Calculated properties

| formula | space group | theory | stiffness coefficient c$_{44}$ [GPa] | stiffness coefficient c$_{55}$ [GPa] | stiffness coefficient c$_{66}$ [GPa] | stiffness coefficient c$_{15}$ [GPa] | stiffness coefficient c$_{25}$ [GPa] | stiffness coefficient c$_{35}$ [GPa] |
|---|---|---|---|---|---|---|---|---|
| Sr2In2Al | C2/m | r2SCAN | 34.0 | 25.0 | 24.3 | -2.4 | 4.3 | -1.7 |